First-principles data

formula  space group  case  functional  remark  me* [m_0]
LiAg5Br6  P3m1  -  r2SCAN+rVV10  -  0.37
AcLaTl2Se4  P2/m  -  r2SCAN+rVV10  -  1.20
V3P2O8  P21/c  -  r2SCAN+U  -  0.58
K2AlCO7P  P21/m  -  r2SCAN  -  0.58
Ga5AgTe8  C2  -  r2SCAN+rVV10  -  0.17
C10H12N2  P21/c  at 2 GPa  rVV10  -  1.22
NaIF2  P63/mmc  -  vdW-DF3-opt1  doubtful: the gap is so narrow that the bands may be inverted  0.69
HgAl2SeTe3  P1  -  vdW-DF-cx  -  0.15
HgLiNaTe2  I-4m2  -  HSE06  -  0.11
MnNa2GeBr6  R3  -  r2SCAN+U+rVV10  -  1.40
Bi2Ba5OTe  P4/mmm  -  AK13  -  0.38
Tl2Ag3P3O12  C2/c  -  r2SCAN  -  0.40
SnInRbBr6  P312  -  PBEsol  -  0.86
Cu2Cr2O7  Fdd2  -  r2SCAN+U  -  2.80
W4Ba11O23  P1  -  r2SCAN  -  3.80
PtAgPS2  P21/c  -  r2SCAN  -  0.50